Simulation summary

When SrLaNi4Si2 (P-6m2, No. 187) is calculated with r2SCAN, the Sr-4d N(E_F) per eV per Sr atom is 0.37, the La-5d N(E_F) per eV per La atom is 0.75, the La-4f N(E_F) per eV per La atom is 0.064, the Ni-3d N(E_F) per eV per Ni atom is 0.52 and the Si-3p N(E_F) per eV per Si atom is 0.39. When La6Sb5Te (C2/m) is calculated with r2SCAN+rVV10, the La-5d N(E_F) per eV per La atom is 0.35, the La-4f N(E_F) per eV per La atom is 0.045, the Sb-5s N(E_F) per eV per Sb atom is 0.001, the Sb-5p N(E_F) per eV per Sb atom is 0.061, the Te-5s N(E_F) per eV per Te atom is 0.001 and the Te-5p N(E_F) per eV per Te atom is 0.037. When Sn3O(PO4)3 (P21/m, No. 11) is calculated with r2SCAN, the Sn-5s N(E_F) per eV per Sn atom is 0.23, the Sn-5p N(E_F) per eV per Sn atom is 0.070, the P-3p N(E_F) per eV per P atom is 0.012 and the O-2p N(E_F) per eV per O atom is 0.034. When La5Ge5Si2 (C2/m, No. 12) is calculated with r2SCAN, the La-5d N(E_F) per eV per La atom is 0.51, the La-4f N(E_F) per eV per La atom is 0.094, the Ge-4s N(E_F) per eV per Ge atom is 0.031, the Ge-4p N(E_F) per eV per Ge atom is 0.27 and the Si-3p N(E_F) per eV per Si atom is 0.17. When Sc4Pd2Zn (R-3m, No. 166) is calculated with r2SCAN, the Sc-3d N(E_F) per eV per Sc atom is 0.74, the Pd-4d N(E_F) per eV per Pd atom is 0.098 and the Zn-3d N(E_F) per eV per Zn atom is 0.017. We ran r2SCAN on LaPd5InP2 (P4/mmm, No. 123) and found that its La-5d N(E_F) per eV per La atom is 0.47, its La-4f N(E_F) per eV per La atom is 0.061, its Pd-4d N(E_F) per eV per Pd atom is 0.33, its In-5s N(E_F) per eV per In atom is 0.058, its In-5p N(E_F) per eV per In atom is 0.64 and its P-3p N(E_F) per eV per P atom is 0.24. We ran r2SCAN on Y8Ge5As (I-4, No. 82) and found that its Y-4d N(E_F) per eV per Y atom is 1.15, its Ge-4s N(E_F) per eV per Ge atom is 0.009, its Ge-4p N(E_F) per eV per Ge atom is 0.081, its As-4s N(E_F) per eV per As atom is 0.009 and its As-4p N(E_F) per eV per As atom is 0.060. We ran r2SCAN on NaSr2OsO6 (P21/c, No. 14) and found that its Sr-4d N(E_F) per eV per Sr atom is 0.042, its Os-5d N(E_F) per eV per Os atom is 0.88 and its O-2p N(E_F) per eV per O atom is 0.15. When MgPdZn2 (I4/mmm, No. 139) is calculated with r2SCAN, the Pd-4d N(E_F) per eV per Pd atom is 0.10 and the Zn-3d N(E_F) per eV per Zn atom is 0.004. We ran r2SCAN on Zn4Ga4Sn (C2/m, No. 12) and found that its Zn-3d N(E_F) per eV per Zn atom is 0.009, its Ga-4s N(E_F) per eV per Ga atom is 0.068, its Ga-4p N(E_F) per eV per Ga atom is 0.31, its Sn-5s N(E_F) per eV per Sn atom is 0.061 and its Sn-5p N(E_F) per eV per Sn atom is 0.44. When TaNb2Ru (F-43m, No. 216) is calculated with r2SCAN, the Ta-5d N(E_F) per eV per Ta atom is 0.33, the Nb-4d N(E_F) per eV per Nb atom is 0.58 and the Ru-4d N(E_F) per eV per Ru atom is 0.56. When CoV2S6 (C2/m, No. 12) is calculated with r2SCAN+rVV10, the Co-3d N(E_F) per eV per Co atom is 0.27, the V-3d N(E_F) per eV per V atom is 0.19 and the S-3p N(E_F) per eV per S atom is 0.11. We ran r2SCAN on YScNi (C2/m, No. 12) and found that its Y-4d N(E_F) per eV per Y atom is 0.88, its Sc-3d N(E_F) per eV per Sc atom is 0.82 and its Ni-3d N(E_F) per eV per Ni atom is 0.25. We ran r2SCAN on CaAu3Si2 (C2/m) and found that its Ca-3d N(E_F) per eV per Ca atom is 0.28, its Au-5d N(E_F) per eV per Au atom is 0.12 and its Si-3p N(E_F) per eV per Si atom is 0.50. We ran r2SCAN on Hf3GeC (Cmcm, No. 63) and found that its Hf-5d N(E_F) per eV per Hf atom is 0.62, its Ge-4s N(E_F) per eV per Ge atom is 0.011, its Ge-4p N(E_F) per eV per Ge atom is 0.17 and its C-2p N(E_F) per eV per C atom is 0.084. When La4Pd3Cu (Pmm2, No. 25) is calculated with r2SCAN, the La-5d N(E_F) per eV per La atom is 1.14, the La-4f N(E_F) per eV per La atom is 0.11, the Pd-4d N(E_F) per eV per Pd atom is 0.12 and the Cu-3d N(E_F) per eV per Cu atom is 0.088.